Computed values

Within r2SCAN meta-GGA, Zr3Cu4Si6 (I4/mmm) is found to have a Bader volume averaged over Zr sites of 13.9 Å^3, a Bader volume averaged over Cu sites of 12.6 Å^3 and a Bader volume averaged over Si sites of 17.1 Å^3.

Within r2SCAN meta-GGA, Li2Au (Pnma) is found to have a Li–Au nearest-neighbor distance of 2.69 angstrom and a shortest Li–Li bond length of 2.71 angstrom.

Within HSE06 hybrid DFT, the point defect As(F) in BaMgAsF (P4/nmm) is found to have a (2+/+) double donor level above the valence band of 0.56 eV, a (2+/+) double donor level below the conduction band of 1.64 eV, a (+/0) donor level above the valence band of 0.78 eV, a donor ionization energy (+/0) of 1.42 eV, a (0/2-) transition level above the valence band of 2.07 eV and a (0/2-) transition level below the conduction band of 0.13 eV.

Within r2SCAN+U, Na2ZnCoF6 (P21/c) is found to have a Zn–F nearest-neighbor distance of 2.02 angstrom, a Co–F nearest-neighbor distance of 2.04 angstrom and a Na–F nearest-neighbor distance of 2.27 angstrom.

Within r2SCAN + SOC, holes in SbAsSe3 (P21/m) (remark: The undoped crystal's own electrons and holes change the coefficient by 10 μV/K or more up to 10¹⁹ per cm³ at 600 K and up to 10²⁰ at 900 K, and the second set's often at heavier doping and lower temperature too. Those values, of which some even have their sign reversed, hang on the gap, and on giving electrons and holes the same relaxation time. r2SCAN usually makes a gap too narrow. HSE06 gives these bands a gap of 0.54 eV) is found to have a thermoelectric power at 900 K and a carrier density of 1e+18 cm⁻³ of -41 μV/K, a thermoelectric power at 900 K and a carrier density of 1e+19 cm⁻³ of 12 μV/K, a thermoelectric power at 900 K and a carrier density of 1e+20 cm⁻³ of 246 μV/K and a thermoelectric power at 900 K and a carrier density of 1e+21 cm⁻³ of 130 μV/K.

Pt2AgIn (P4/mmm) was studied in WC, where its electronic density of states near the Fermi level (within about 0.2 eV) equals 0.240 states/eV per atom and its average vF equals 5.788 10⁵ m/s.

Within r2SCAN shifted to the HSE06 gap, silver metagermanate (Cmc21) is found to have a refractive index extrapolated to infinite wavelength of 2.14, an ε∞ of 4.60, a refractive index at a wavelength of 589 nm of 2.32, a birefringence Δn at long wavelengths of 0.069, a birefringence Δn at 589 nm of 0.158 and an energy at which direct absorption first reaches 1 per micrometre of 1.77 eV.

The 99Ru Mössbauer spectrum of ScV2Ru3 (P4/mmm) was studied in r2SCAN meta-GGA, where its ⟨δ⟩ relative to Ru metal equals 0.03 mm/s.